Simulation summary

orthorhombic CsAuO (space group Cmcm) / r2SCAN+rVV10 / unit cell volume: 349.3 Å³ / number of atoms in the cell: 12
orthorhombic Pb3ZnSTe3 (space group Amm2) / HSE03 / unit cell volume: 519.3 Å³ / number of atoms in the cell: 16
monoclinic Nb2MoS6 (space group Cm) / HSE06+D3(BJ) / unit cell volume: 314.8 Å³ / number of formula units Z: 2 / volume per atom: 17.49 Å³
Mg2BeHg9S6Te6 (space group Cm) / r2SCAN / unit cell volume (Z = 2): 1395 Å³ / volume per atom: 29.07 Å³
CdH2 (space group Fm-3m) / SCAN / unit cell volume (Z = 4): 128.7 Å³
cubic Li2TlSb (space group Fm-3m) / MACE-MPA-0 (machine-learned potential) / unit cell volume (Z = 4): 357.2 Å³
orthorhombic CGe (space group I212121) / r2SCAN / unit cell volume (Z = 8): 194.5 Å³
monoclinic Cr3MnTe4 (space group P2/m) / PET-OMat-S (machine-learned potential) / unit cell volume: 186.0 Å³ / number of formula units Z: 1 / volume per atom: 23.25 Å³
rhombohedral Cu3Si3B2 (space group R-3m) / r2SCAN / unit cell volume (hexagonal axes, Z = 3): 328.8 Å³ / volume per atom: 13.70 Å³
Zr4CoAg (space group P4/mmm) / HSE06 / unit cell volume (Z = 1): 121.2 Å³
wurtzite magnesium selenide / HSE06 / unit cell volume (Z = 2): 105.0 Å³
trigonal TiTa2V3N6 (space group P3m1) / PBEsol / unit cell volume: 112.3 Å³ / number of atoms in the cell: 12
HfMoC2 (space group P63/mmc) / PBEsol / unit cell volume: 87.81 Å³ / number of formula units Z: 2
monoclinic CaSeS (space group Cc) / LDA / unit cell volume: 266.9 Å³ / number of formula units Z: 4
tetragonal chromium monophosphide (CrP) (space group I41md) / SOGGA11 / unit cell volume: 104.2 Å³ / number of atoms in the cell: 8
Ca3TaO4 (space group P2/c) / SevenNet-l3i5 (machine-learned potential) / unit cell volume: 207.4 Å³ / number of formula units Z: 2
cubic Li2CdPb (space group Fm-3m) / r2SCAN / unit cell volume (16 atoms): 314.5 Å³
orthorhombic Sr3Sb4 (space group Fdd2) / r2SCAN / unit cell volume: 1977 Å³ / number of formula units Z: 8 / volume per atom: 35.30 Å³
cubic Cs2LiAl3F12 (space group P4332) / r2SCAN0 / unit cell volume (Z = 4): 949.7 Å³
orthorhombic Rh2GeAs (space group Pmn21) / r2SCAN / unit cell volume: 122.6 Å³ / number of formula units Z: 2
monoclinic Sr2MoW3S12 (space group C2) / PET-OMAD-S (machine-learned potential) / unit cell volume (36 atoms): 829.4 Å³
Al5PSb4 (space group I-4) / PBEsol / unit cell volume: 542.7 Å³ / number of formula units Z: 2
monoclinic Zr4CN3 (space group P2/m) / r2SCAN+SOC / unit cell volume: 98.48 Å³ / number of formula units Z: 1
natrotantite (Na2Ta4O11) / HSE06 / unit cell volume (hexagonal axes, Z = 6): 1222 Å³
rhombohedral Li2ZrTeO6 (space group R3) / r2SCAN+rVV10 / unit cell volume (hexagonal axes, Z = 3): 318.3 Å³
Zn4SSe2Te (space group Fmm2) / PET-OMat-S (machine-learned potential) / unit cell volume: 770.2 Å³ / number of formula units Z: 4 / volume per atom: 24.07 Å³
tetragonal ZrNb (space group P4/nmm) / r2SCAN / unit cell volume: 82.36 Å³ / number of atoms in the cell: 4
HfNbCoGe2 (space group C2/m) / PBEsol / unit cell volume: 307.6 Å³ / number of formula units Z: 4 / volume per atom: 15.38 Å³
trigonal sulphur (S) (space group P3121) / PBE+D4 / unit cell volume: 68.62 Å³ / number of atoms in the cell: 3
trigonal Cd2HgTe3 (space group P3m1) / r2SCAN / unit cell volume (Z = 1): 212.2 Å³ / volume per atom: 35.36 Å³
rhombohedral LaInS2 (space group R-3m) / r2SCAN / unit cell volume (hexagonal axes): 408.7 Å³ / number of atoms in the cell: 12
tetragonal Pb2TiNbO6 (space group P4/mmm) / r2SCAN / unit cell volume (Z = 1): 128.3 Å³ / volume per atom: 12.83 Å³